Simulation summary

Within r2SCAN+rVV10, TiRuNiAl (F-43m, no. 216) is found to have a conventional cell volume (Z = 4) of 210.8 Å³ and a volume per atom of 13.18 Å³. krypton (Kr) (Im-3m, no. 229) was studied in HSE06+D3, where its conventional cell volume (2 atoms) equals 111.1 Å³. Within MACE-MPA-0 (machine-learned potential), Sc4CSeS (Imma, no. 74) is found to have a conventional cell volume (28 atoms) of 553.7 Å³. HfAu2Cu (P4/mmm, no. 123) was studied in mBEEF, where its conventional cell volume equals 65.38 Å³ and its number of formula units Z equals 1. MgGa2GeO6 (R-3, no. 148) was studied in BLYP, where its conventional cell volume (hexagonal axes) equals 330.8 Å³ and its number of atoms in the cell equals 30. Mg3Cd3Se2Te4 (Cm, no. 8) was studied in DFT-HSE06, where its conventional cell volume (Z = 2) equals 766.0 Å³. Within DFT-r2SCAN, Cs3La(N3)6 (P-1, no. 2) is found to have a conventional cell volume of 797.3 Å³, a number of atoms in the cell of 44 and a volume per atom of 18.12 Å³. Within DFT-r2SCAN, calcium hexafluorotitanate (CaTiF6) (Fm-3m, no. 225) is found to have a conventional cell volume of 563.0 Å³ and a number of atoms in the cell of 32. Within DFT-PBE, Zn2PBr (R-3m, no. 166) is found to have a conventional cell volume (hexagonal axes) of 236.6 Å³, a number of formula units Z of 3 and a volume per atom of 19.72 Å³. PtZnGe (F-43m, no. 216) was studied in DFT-PBE, where its conventional cell volume (Z = 4) equals 215.6 Å³. Within MACE-MPA-0+D3(BJ) (machine-learned potential), ScTa3O9 (Pnma) is found to have a conventional cell volume (52 atoms) of 585.2 Å³. Within SCAN+rVV10, Nb6CN5 (P-31m) is found to have a conventional cell volume (12 atoms) of 127.6 Å³.